Calculated properties

r²SCAN+rVV10, against HSE06's band edges run on β-GeS2, W_Ge finished: donor depth below E_c = 1.84 eV, acceptor transition level relative to the valence band maximum = 2.42 eV, ionization energy of the deepest defect level, measured from the nearer band edge = 1.63 eV
a hydrogen-like model (on r²SCAN's band mass) run on bixbyite In2O3 [Ia-3, #206], H_i (remark: a hydrogen-like estimate) finished: donor depth below E_c = 0.03 eV, ionization energy of the deepest defect level, measured from the nearer band edge = 0.03 eV